Computed values

HISS run on YCo2NiB [P4/mmm], on the lattice of YRh2NiB (remark: doubtful) finished: lowest q = 0 optical phonon frequency ν_opt (minus sign if imaginary) = 56.93 cm⁻¹
r2SCAN+rVV10 with HSE06 band edges run on monolayer α-In2Se3 (tetrahedral In down) on TiN(110) (remark: the sheet didn't stay whole; this method failed a lab check: a barrier's change between two contacts, against spectra) finished: Ec − EF at the interface = 0.0549 eV, EF − Ev at the interface = 1.48 eV
r2SCAN run on LaCu3Ru4O12 [Im-3] finished: orbital-resolved DOS at EF for La 5d (eV⁻¹ per La atom) = 0.068, orbital-resolved DOS at EF for La 4f (eV⁻¹ per La atom) = 0.028, orbital-resolved DOS at EF for Cu 3d (eV⁻¹ per Cu atom) = 0.090, orbital-resolved DOS at EF for Ru 4d (eV⁻¹ per Ru atom) = 1.18, orbital-resolved DOS at EF for O 2p (eV⁻¹ per O atom) = 0.16
r2SCAN+SOC run on Cu2HfTe3 [C2/m], electrons (remark: The undoped crystal's own electrons and holes change the coefficient by 10 μV/K or more up to 10¹⁹ per cm³ at 300 K, up to 10²⁰ at 600 K and up to 10²⁰ at 900 K, and the second set's often at heavier doping and lower temperature too. Those values, of which some even have their sign reversed, hang on the gap, and on giving electrons and holes the same relaxation time. r2SCAN usually makes a gap too narrow. HSE06 gives these bands a gap of 0.41 eV) finished: absolute Seebeck coefficient S(T = 900 K) at doping level N = 1e+18 cm⁻³ = -10 μV/K, absolute Seebeck coefficient S(T = 900 K) at doping level N = 1e+19 cm⁻³ = -31 μV/K, absolute Seebeck coefficient S(T = 900 K) at doping level N = 1e+20 cm⁻³ = -154 μV/K, absolute Seebeck coefficient S(T = 900 K) at doping level N = 1e+21 cm⁻³ = -72 μV/K
r2SCAN run on Y4O(NO3)(OH)9 [P21] finished: maximum squared thickness-shear coupling factor = 0.4 %, maximum effective transverse piezoelectric coefficient e31,f = 0.15 C/m2, energy-harvesting figure of merit FOM_max = 0.31 GPa
r2SCAN+rVV10 run on SrSnSeS [Pmm2] finished: main component Vzz of the EFG tensor at Se = 17.5 ×10²¹ V/m², electric field gradient asymmetry η at the selenium nucleus = 0.22, main component Vzz of the EFG tensor at S = -8.32 ×10²¹ V/m², electric field gradient asymmetry η at the sulfur nucleus = 0.60, absolute value of the nuclear quadrupole coupling constant of sulfur = 14.0 MHz, highest nuclear quadrupole resonance frequency of sulfur = 7.38 MHz
r2SCAN+rVV10 run on Fr2YbInI6 [Fm-3m] finished: net spin moment = 0.00 μ_B/atom
r2SCAN run on SrCaPt10 [Pmmm] finished: absorption cross section per unit volume of a small sphere in water from 400 to 700 nm = 16 μm²/μm³, absorption cross section per unit volume of a small sphere in water from 700 to 1350 nm = 3.9 μm²/μm³
r2SCAN+rVV10 run on CdSnAsP [R3m], at 600 K finished: median mean free path of heat carriers = 74 nm, median phonon group velocity (heat-carrying modes) = 2.0 km/s, median phonon scattering time for heat-carrying modes = 37 ps
LDA+U run on KUF6 [R-3] finished: mean atomic volume = 14.4 Å³/atom
r2SCAN run on Ba2Pd2Au15 [R-3m] finished: ε″ (interband, 0.5 eV) = 75, ε″ (interband, 0.75 eV) = 37, ε″ (interband, 1 eV) = 21, ε″ (interband, 1.25 eV) = 20, ε″ (interband, 1.5 eV) = 18, ε″ (interband, 2 eV) = 15
r2SCAN run on RuZn5 [Immm] finished: ρ = 8.73 g/cm3, formation energy with respect to competing phases = 28 meV per atom, crystal binding energy relative to isolated atoms = 2.41 eV per atom, DOS at the Fermi level = 0.31 per eV per atom
PET-OMat-S (machine-learned potential) run on Sr2CoPO6 [Fm-3m] finished: mean atomic volume = 11.2 Å³/atom
r2SCAN+rVV10 run on Zn2SnSe4 [I-4], at 600 K finished: κL along a = 3.0 W/mK, κL,b = 3.0 W/mK, κL along c = 2.8 W/mK
r2SCAN run on Y2Ni3GaSi4 [P-4m2] finished: wavelength at the reflectance minimum = 690 nm, reflectance at the dip = 45 %
r2SCAN+rVV10 run on Ge0.375Sn0.625Se [Pnma], random alloy finished: mean Ge–Se NN distance = 2.57 Å, mean Sn–Se NN distance = 2.76 Å
r2SCAN run on Be2GeS4 [Pmn21] finished: formation energy from the elements = -0.82 eV per atom
r2SCAN run on spinel CdGa2O4 finished: net spin moment = 0.00 μ_B/atom
r2SCAN run on Na2Ca3NpS6 [C2/m] finished: formation energy relative to the convex hull = 13 meV per atom, crystal binding energy relative to isolated atoms = 4.63 eV per atom, ρ = 3.61 g/cm3, SOC-corrected formation energy = -2.088 eV per atom
PET-OMAD-S (machine-learned potential) run on Pb4ZnSe4Te [P3m1] finished: mean atomic volume = 28.9 Å³/atom
r2SCAN+rVV10 run on Sn3Se2S [P-3m1] finished: electric field gradient asymmetry η at the selenium nucleus = 0.00, main component Vzz of the EFG tensor at S = -1.41 ×10²¹ V/m², electric field gradient asymmetry η at the sulfur nucleus = 0.00, absolute value of the nuclear quadrupole coupling constant of sulfur = 2.37 MHz, highest nuclear quadrupole resonance frequency of sulfur = 1.19 MHz
r2SCAN+rVV10 run on GeSeF [C2/m] finished: main component Vzz of the EFG tensor at F = 15.3 ×10²¹ V/m², electric field gradient asymmetry η at the fluorine nucleus = 0.03
PBEsol run on LaY2C3O9F3 [Amm2] finished: mean atomic volume = 11.2 Å³/atom
r2SCAN run on Sc2PtGe [Fm-3m] finished: energy width of the hyperbolic regime = 0.00 eV, C* = 7, perceptual lightness L* = 67, CIE a* = 4, color coordinate b* = -6, minimum principal-axis plasma energy ħω_p,min = 5.09 eV